DFT results

Within HSE06, C7Mg6Na2O21 [#165] is found to have a magnetic moment per atom of 0.00 Bohr magnetons per atom.

Within r2SCAN0, Ca3MnNiO6 [#167] (remark: not the ground state) is found to have a magnetic moment per atom of 0.45 Bohr magnetons per atom.